Zr$_2$N$_2$O (001) surface (Pnma, No. 62), 8.4 Å film by DFT-PBEsol => surface ionisation energy 5.43 eV
Sm3NbO7 (Ama2) by DFT (r2SCAN) => static ε$_r$ 37.0
GaMnSrBaO$_5$ (Cm, No. 8) by r2SCAN+U+rVV10 => density 5.67 g cm⁻³, ΔE vs. competing phases 36 meV atom⁻¹
SrIrAs (P213) by DFT (r2SCAN) => density 8.42 g cm⁻³, ΔE vs. competing phases -36 meV atom⁻¹, cohesive energy per atom 4.83 eV atom⁻¹, density of states at the Fermi level 0.21 per eV per atom
Ni$_2$Ce$_3$Si$_2$N$_3$ (I4/mmm, No. 139) by DFT (r2SCAN) => density 7.07 g cm⁻³, ΔE vs. competing phases 4 meV atom⁻¹, cohesive energy per atom 5.80 eV atom⁻¹, density of states at the Fermi level 0.72 per eV per atom
SrSiAs$_2$ (I$\bar{4}$2d, No. 122) by hybrid DFT (HSE06) => calculated band gap E$_g$ 1.35 eV
Ni$_3$PdGe$_2$Si$_2$ (Pm, No. 6), at 10 GPa by DFT-PBEsol => atomic volume 12.5 Å^3/atom
AlSrLi$_3$Te$_4$ (P$\bar{4}$3m, No. 215) by DFT (r2SCAN) => atomic volume 33.4 Å^3/atom